First-principles data

r2SCAN gives ScZnAlSn (space group Pmmm, orthorhombic) a DOS at the Fermi level of 0.39 per eV per atom.